Computed values

Within r²SCAN+rVV10, K1 Rb3 S8 W2 (P-3m1, no. 164) is found to have a unit-cell volume of 443.4 Å³ and a number of atoms in the cell of 14.